{"formula": "Mg12In3Bi", "sg": "P4/mmm", "xc": "r2SCAN", "occupation n_5s per In atom": 1.7, "In 5s-band center vs. E_F (occupied states) [eV]": -5.62, "occupation n_5p per In atom": 3.6, "In 5p-band center vs. E_F (occupied states) [eV]": -2.49, "occupation n_6s per Bi atom": 1.9, "Bi 6s-band center vs. E_F (occupied states) [eV]": -11.50}
{"formula": "SrEuTiO4", "sg": "I4mm", "xc": "r²SCAN shifted to the HSE06 gap", "n_∞": 3.24, "optical dielectric constant": 10.5, "index of refraction at 589 nm": 1.52, "birefringence in the long-wavelength limit": 0.890, "double refraction for 589 nm light": 0.548, "absorption threshold for vertical transitions at α = 1 μm⁻¹ [eV]": 0.83}
{"formula": "lime (calcia)", "xc": "HSE06", "calculated min. direct gap [eV]": 5.73, "calculated electronic band gap E_g with SOC included [eV]": 5.30, "experiment": "smallest direct gap 6.88 eV (NaCl structure, 2 K, at X), band gap 7.0 eV"}
{"formula": "K3TlLa2O6", "sg": "C2/m", "xc": "r2SCAN", "electron mass 10° off the a-axis [mₑ]": 0.66, "electron effective mass along b [mₑ]": 0.72, "electron effective mass in a direction tilted 10 degrees from the perpendicular to the ab plane [mₑ]": 0.82}